DFT results

According to PBEsol, HgKRbP (P63mc) has an average volume per atom of 30.3 A^3/atom.
At the r²SCAN+U level, UPO4Cl (Cmcm) shows an effective mass of electrons along the crystallographic a axis of 3.0 m₀ and an electron effective mass along c of 16 m₀.
At the r2SCAN level, Sc2LaGe3 (P63/mmc) (remark: the magnetic order is undecided) shows a maximum local magnetic moment of 0.12 μ_B, a volume magnetization μ0M of 0.04 T and a magnitude of the spin polarisation of the Fermi-level density of states of 4 %.
According to r²SCAN+rVV10, C13H11CuN3O2S (P-1) has a volume magnetization μ0M of 0.038 T.